Y3RhIn3Ge2 (P-62m) / PBEsol+DMFT (remark: doubtful: the k-mesh, or the interpolation on it, may be too coarse) / Sommerfeld coefficient γ 5.967 mJ/(mol K²)
NiGaAs (P4/nmm, No. 129) / PBEsol+DMFT / Sommerfeld coefficient γ 3.300 mJ/(mol K²)
ZrNiGe (Pnma, No. 62), uniaxial strain ε = +2% along [100] / PBEsol+DMFT / Sommerfeld coefficient γ 1.758 mJ/(mol K²)
Sc2NiAg (P4/mmm, No. 123) / PBEsol+DMFT / Sommerfeld coefficient γ 7.812 mJ/(mol K²)
cubic niobium carbide (NbC) / PBEsol+DMFT / Sommerfeld coefficient γ 1.846 mJ/(mol K²) [measured: Sommerfeld coefficient 2.84 mJ/(mol K²) (nearly stoichiometric, composition closest to 1:1)]
Rh3Co5 (Pmm2) / PBEsol+DMFT / Sommerfeld coefficient γ 89.92 mJ/(mol K²)
HfNi4P2(001) slab (P4_2/mnm, No. 136), thickness t = 5.3 Å / PBEsol+DMFT / Sommerfeld coefficient γ 21.945 mJ/(mol K²)
Sc2Co3Al(10-10) slab (P6_3/mmc, No. 194), thickness t = 8.7 Å / PBEsol+DMFT / Sommerfeld coefficient γ 23.532 mJ/(mol K²)
Y2ScNi9 (R-3m), at 4.5 GPa / PBEsol+DMFT / Sommerfeld coefficient γ 42.42 mJ/(mol K²)
ReRhCoSi (F-43m) / PBEsol+DMFT / Sommerfeld coefficient γ 33.652 mJ/(mol K²)
Fe3Ir3Co8 (Cmmm, No. 65) / PBEsol+DMFT / Sommerfeld coefficient γ 139.48 mJ/(mol K²)
Ti5Ga2C3 (R-3m, No. 166) / PBEsol+DMFT / Sommerfeld coefficient γ 8.10 mJ/(mol K²)
Ta2RuFe3 (P6_3/mmc, No. 194) / PBEsol+DMFT / Sommerfeld coefficient γ 26.934 mJ/(mol K²)
LiIrNiGa (F-43m), on the lattice of MgIrNiGa / PBEsol+DMFT / Sommerfeld coefficient γ 5.272 mJ/(mol K²)
HfTiZnGa (I-4m2) / PBEsol+DMFT / Sommerfeld coefficient γ 9.188 mJ/(mol K²)
Cr6CoRh (Pm-3, No. 200), SL with (m, n) = (1, 1) / PBEsol+DMFT / Sommerfeld coefficient γ 50.048 mJ/(mol K²)